| compound | symmetry | case | functional | remark | ΔE_f [eV per atom] |
|---|---|---|---|---|---|
| K2YPuS4 | P2/m | - | r2SCAN+rVV10 | - | -2.09 |
| Zr5MoC2N4 | P-6m2 | - | OFR2 | - | -1.29 |
| Ir3SnPb2 intermetallic | R32 | - | SCAN+rVV10 | - | 0.13 |
| platinum zinc gallium silicide (Pt2Zn4GaSi) | P-6m2 | - | hybrid DFT (HSE06) | doubtful: it includes the strain energy of another functional's geometry | -0.50 |
| LaCoPb2 intermetallic | Cmcm | - | MS2 | doubtful: it includes the strain energy of another functional's geometry | -0.26 |
| MgAs2O6 | P63/mcm | - | DFT (r2SCAN) | - | -1.72 |
| V2SnO6 | P-31m | spins ferromagnetic | LAK | doubtful: it includes the strain energy of another functional's geometry | -2.43 |
| gadolinium copper tungsten oxide (GdCuW2O8) | P-1 | - | DFT (r2SCAN) | - | -2.44 |
| rubidium cobalt plutonium oxide (Rb2CoPu3O12) | R-3m | - | DFT (r2SCAN) | - | -2.29 |
| SrHf(BO3)2 | R-3 | - | r2SCAN+rVV10 | - | -3.24 |
| Cd2SiS4 | I-42m | - | RPA@r2SCAN | - | -0.87 |
| Ge3Sn2Se4Te | R3m | - | PET-OMAD-S (machine-learned potential) | - | -0.29 |
| Mg4ZrRh5 intermetallic | P4/mmm | - | DFT (r2SCAN) | - | -0.61 |
| silver copper fluoride (AgCu3F6) | C2/m | - | r2SCAN+U | - | -1.60 |
| YSc2ON2 | P3m1 | - | DFT (r2SCAN) | - | -2.49 |
| AsP | R-3m | - | r2SCAN+rVV10 | - | 0.05 |